Simulation summary

zinc-blende gallium(III) arsenide, substitutional carbon impurity at the arsenic site adjacent to interstitial hydrogen (C_As–H_i) by HSE06 (remark: shallow levels aren't counted) -> only stable charge state 0 e
2H-tungsten diselenide [P63/mmc], substitutional chlorine impurity at the selenium site adjacent to a substitutional nitrogen impurity at the selenium site (Cl_Se–N_Se) by HSE06 (remark: shallow levels aren't counted) -> only stable charge state 0 e
wurtzite zinc(II) oxide [P63mc], substitutional sodium impurity at the zinc site (Na_Zn) by HSE06 (remark: a level of Na_Zn may be missing; shallow levels aren't counted) -> only stable charge state -1 e